Calculated properties

wurtzite InAs; DFT (LDA); cell volume V: 109.2 Å³; number of formula units Z: 2
Ti₂Ru₂C₃ (C2/m); MACE-MPA-0 (machine-learned potential); cell volume V (14 atoms): 151.6 Å³
Cd₂ZnS₂Se (I4̄m2); DFT-PBEsol; cell volume V (Z = 2): 285.8 Å³
Mg₅Au₃In (P6₃/mcm); DFT-r2SCAN; cell volume (Z = 2): 341.5 Å³
CaMgAu2Ga (F222); optB88-vdW; cell volume V: 432.7 Å³; number of formula units Z: 4
CsInBr2 (Cmcm); r²SCAN+rVV10; cell volume (16 atoms): 580.0 Å³; volume per atom: 36.25 Å³
ZrMoTe₄ (Pmmn); SCAN+rVV10; volume of the conventional unit cell (12 atoms): 330.4 Å³
Hf₂SnPtTe₈ (P3m1); rVV10; conventional cell volume: 370.7 Å³; number of formula units Z: 1
Zr2VRe3 (P63/mmc); SevenNet-l3i5 (machine-learned potential); conventional cell volume (Z = 2): 208.9 Å³
NbMoSSe3 (P3m1); GFN1-xTB (tight binding); volume of the unit cell: 109.5 Å³; number of formula units Z: 1
MgIn₃ (Pm3̄m); PET-MAD-S 1.6 (machine-learned potential); volume of the conventional unit cell: 96.29 Å³; number of formula units Z: 1
AgBiF₄ (Pmn2₁); PET-MAD-S 1.6 (machine-learned potential); unit-cell volume: 170.7 Å³; number of atoms in the cell: 12